RbNp(SO4)2 (P21/c) was studied in r²SCAN, where its bulk over shear modulus equals 1.93, its longitudinal sound speed equals 3.29 km/s, its transverse sound speed equals 1.82 km/s, its mean sound speed equals 2.03 km/s, its Debye temperature equals 248 K and its minimum lattice thermal conductivity equals 0.65 W/(m K).

Within r²SCAN, Ti2RhAuAl2 (P-6m2) (remark: metallic, and in good metals electrons carry most of the heat) is found to have a bulk over shear modulus of 2.71, a longitudinal sound speed of 5.29 km/s, a transverse sound speed of 2.63 km/s, a mean sound speed of 2.95 km/s, a Debye temperature of 352 K and a minimum lattice thermal conductivity of 0.94 W/(m K).

Within r²SCAN, Sc8C3NS3 (#166) (remark: metallic, and in good metals electrons carry most of the heat) is found to have a bulk over shear modulus of 1.34, a longitudinal sound speed of 8.38 km/s, a transverse sound speed of 5.12 km/s, a mean sound speed of 5.66 km/s, a Debye temperature of 674 K and a minimum lattice thermal conductivity of 1.7 W/(m K).

Ca3PtAl3Si2 (#189) was studied in r²SCAN (remark: metallic, and in good metals electrons carry most of the heat), where its bulk over shear modulus equals 1.36, its longitudinal sound speed equals 6.12 km/s, its transverse sound speed equals 3.72 km/s, its mean sound speed equals 4.11 km/s, its Debye temperature equals 452 K and its minimum lattice thermal conductivity equals 1.0 W/(m K).

Within r²SCAN+rVV10, Na3Bi (Fm-3m) is found to have a bulk over shear modulus of 1.78, a longitudinal sound speed of 3.01 km/s, a transverse sound speed of 1.70 km/s, a mean sound speed of 1.89 km/s, a Debye temperature of 188 K and a minimum lattice thermal conductivity of 0.40 W/(m K).

Within r²SCAN+U, MgFeP4O12 (#15) is found to have a bulk over shear modulus of 1.62, a longitudinal sound speed of 6.43 km/s, a transverse sound speed of 3.74 km/s, a mean sound speed of 4.15 km/s, a Debye temperature of 540 K and a minimum lattice thermal conductivity of 1.5 W/(m K).

Within r²SCAN, Y3Mg3Pt2Ag (P-62m) (remark: metallic, and in good metals electrons carry most of the heat) is found to have a bulk over shear modulus of 3.27, a longitudinal sound speed of 4.01 km/s, a transverse sound speed of 1.87 km/s, a mean sound speed of 2.10 km/s, a Debye temperature of 224 K and a minimum lattice thermal conductivity of 0.55 W/(m K).

Within r²SCAN, SrCu3S3 (R-3) (remark: metallic, and in good metals electrons carry most of the heat) is found to have a bulk over shear modulus of 2.41, a longitudinal sound speed of 4.76 km/s, a transverse sound speed of 2.46 km/s, a mean sound speed of 2.75 km/s, a Debye temperature of 306 K and a minimum lattice thermal conductivity of 0.75 W/(m K).

Cs2SiSe4 (#12) was studied in r²SCAN+rVV10, where its bulk over shear modulus equals 2.02, its longitudinal sound speed equals 2.58 km/s, its transverse sound speed equals 1.41 km/s, its mean sound speed equals 1.57 km/s, its Debye temperature equals 143 K and its minimum lattice thermal conductivity equals 0.28 W/(m K).

CaPd4ZnSn2 (R-3m) was studied in r²SCAN (remark: metallic, and in good metals electrons carry most of the heat), where its bulk over shear modulus equals 2.65, its longitudinal sound speed equals 3.60 km/s, its transverse sound speed equals 1.81 km/s, its mean sound speed equals 2.02 km/s, its Debye temperature equals 229 K and its minimum lattice thermal conductivity equals 0.58 W/(m K).

Within r²SCAN+rVV10, P2N7H12Br (P-1) is found to have a bulk over shear modulus of 2.08, a longitudinal sound speed of 3.74 km/s, a transverse sound speed of 2.02 km/s, a mean sound speed of 2.26 km/s, a Debye temperature of 315 K and a minimum lattice thermal conductivity of 0.95 W/(m K).

Pd8Cu2Ge (#12) was studied in r²SCAN (remark: metallic, and in good metals electrons carry most of the heat), where its bulk over shear modulus equals 4.20, its longitudinal sound speed equals 4.52 km/s, its transverse sound speed equals 1.92 km/s, its mean sound speed equals 2.17 km/s, its Debye temperature equals 266 K and its minimum lattice thermal conductivity equals 0.79 W/(m K).

CoPd2Pt2 (#139) was studied in r²SCAN (remark: metallic, and in good metals electrons carry most of the heat), where its bulk over shear modulus equals 2.63, its longitudinal sound speed equals 4.61 km/s, its transverse sound speed equals 2.32 km/s, its mean sound speed equals 2.60 km/s, its Debye temperature equals 318 K and its minimum lattice thermal conductivity equals 0.87 W/(m K).

Within r²SCAN, SmCuSn (P63/mmc) (remark: metallic, and in good metals electrons carry most of the heat) is found to have a bulk over shear modulus of 1.60, a longitudinal sound speed of 4.21 km/s, a transverse sound speed of 2.46 km/s, a mean sound speed of 2.73 km/s, a Debye temperature of 286 K and a minimum lattice thermal conductivity of 0.63 W/(m K).

Within r²SCAN, Cu2GaBSe4 (#82) is found to have a bulk over shear modulus of 2.02, a longitudinal sound speed of 4.90 km/s, a transverse sound speed of 2.67 km/s, a mean sound speed of 2.98 km/s, a Debye temperature of 331 K and a minimum lattice thermal conductivity of 0.79 W/(m K).

Cs3NpO4(OH)2·3H2O (C2/c) was studied in r²SCAN, where its bulk over shear modulus equals 2.25, its longitudinal sound speed equals 3.00 km/s, its transverse sound speed equals 1.59 km/s, its mean sound speed equals 1.77 km/s, its Debye temperature equals 220 K and its minimum lattice thermal conductivity equals 0.60 W/(m K).